compound & symmetry & functional & result \\
\hline
rhombohedral Ba$_2$PdSe (barium palladium selenide) & R-3m, No. 166 & optB86b-vdW & conventional cell volume (hexagonal axes) 416.6 Å³; number of formula units Z 3 \\
double perovskite Ba$_2$ScTaO$_6$ & Fm-3m, No. 225 & r2SCAN & conventional cell volume (40 atoms) 558.8 Å³ \\